First-principles data

We ran r2SCAN meta-GGA on orthorhombic BiPd2Sr in Pna2_1 and found that its mean Bader atomic volume of strontium is 19.6 Å³, its mean Bader atomic volume of palladium is 23.5 Å³ and its mean Bader atomic volume of bismuth is 27.8 Å³.